First-principles data

crystal; symmetry; method; result
Sn3BaO4; No. 8; rev-vdW-DF2; cell volume V (16 atoms) 295.8 Å³
Zn2BeMgO4; No. 156; PBEsol+U; "volume of the conventional unit cell 82.53 Å³; number of atoms in the cell 8; volume per atom 10.32 Å³"
Al2Ga2In3As7; No. 119; vdW-DF3-opt1; unit cell volume (Z = 2) 706.8 Å³
Cu7Cd; Fm-3m; PET-OMAD-S (machine-learned potential); "volume of the unit cell 396.1 Å³; number of formula units Z 4; volume per atom 12.38 Å³"
LaBiP2O8; No. 119; DFT (r2SCAN); "cell volume V 322.8 Å³; number of atoms in the cell 24; volume per atom 13.45 Å³"
Zn2CaSi4As6; No. 149; DFT (PBEsol); cell volume V (Z = 1) 274.3 Å³
Cu10ScSr; No. 191; DFT (PBE); conventional cell volume (12 atoms) 183.5 Å³
La2Co4Al; P-6m2; DFT (r2SCAN); "conventional cell volume 251.2 Å³; number of formula units Z 2; volume per atom 17.94 Å³"
TiHfCuS4; No. 74; DFT (r2SCAN); "unit cell volume 528.9 Å³; number of formula units Z 4; volume per atom 18.89 Å³"
Pt2BiO4; No. 88; DFT (r2SCAN); "unit cell volume (Z = 4) 356.7 Å³; volume per atom 12.74 Å³"
V3NiN; Pm-3m; MACE-MPA-0 (machine-learned potential); "unit cell volume 58.06 Å³; number of formula units Z 1; volume per atom 11.61 Å³"
BiNaTe2; No. 156; DFT (PBE); unit cell volume (4 atoms) 167.7 Å³